DFT results

formula; space group; case; method; remark; result
ordered AgGa0.5Al0.5Se2; I-4; -; full matrix elements in PBEsol, on HSE06's bands; -; electron mobility from full matrix elements 780 cm²/(V s)
MoPb4Sn11Te16; I4/mmm; -; r²SCAN+rVV10; -; volume 31.9 Å³/atom
ClHOPb; Pnma; (101) facet, Cl termination above H; r²SCAN; -; "empty surface states below conduction bottom 0.23 eV; tensile surface stress averaged over directions 0.4 N/m"
AtPb2Sb; R-3m; -; r²SCAN+rVV10; -; "electrons per atom (filled shells, Sb 5p) 3.6; band centre from the Fermi level (filled shells, Sb 5p) -2.70 eV; electrons per atom (filled shells, At 6p) 5.2; band centre from the Fermi level (filled shells, At 6p) -3.35 eV"
C26H39Cl2N2O4Sc; C2; -; r²SCAN+rVV10; -; "field gradient Vzz (N) 4.58 ×10²¹ V/m²; field gradient's asymmetry (N) 0.86; quadrupole coupling size (N) 2.26 MHz; highest NQR line (N) 2.19 MHz; field gradient Vzz (Sc) 2.76 ×10²¹ V/m²; field gradient's asymmetry (Sc) 0.85"
Pb(SH)Br; C2/m; -; r²SCAN+rVV10; -; "field gradient Vzz (Pb) 25.5 ×10²¹ V/m²; field gradient's asymmetry (Pb) 0.07; field gradient Vzz (H) 2.12 ×10²¹ V/m²; field gradient's asymmetry (H) 0.02; quadrupole coupling size (H) 0.147 MHz; highest NQR line (H) 0.111 MHz"
Ba3IrO6; C2/m; -; GW (G0W0 from r²SCAN); -; "calculated least direct gap 1.87 eV; quasiparticle weight at valence top 0.70; quasiparticle weight at conduction bottom 0.72"
EuO7RaTa2; Immm; -; r²SCAN; -; "mean Bader charge (Ra) 1.68 e; mean Bader charge (Eu) 1.74 e; mean Bader charge (Ta) 2.96 e; mean Bader charge (O) -1.34 e"
BiInS4Zn; Imma; -; GGA-PBEsol; -; volume 22.8 Å³/atom
Bi2CaK2Mg; P-4m2; -; r²SCAN+rVV10 shifted to the HSE06 gap; -; "refractive index at long wavelengths 2.83; electronic permittivity 8.01; refractive index at 589 nm 3.46; birefringence at long wavelengths 0.064; birefringence at 589 nm 0.069; onset of direct absorption at 1 per μm 1.27 eV"
HfLu5N6; C2/m; with the lattice vectors of Sc5HfN6; r²SCAN; -; "mean distance to the nearest neighbour 2.218 Å; mean distance from the Lu site to its 6 nearest neighbours 2.266 Å"
Au2NV; I4/mmm; -; r²SCAN; the magnetic order is undecided; "largest atomic moment 1.04 μB; magnetisation 0.00 T; size of the spin polarisation at Fermi level 0.00 %; lead of parallel spins over the best other order -2 meV per magnetic atom"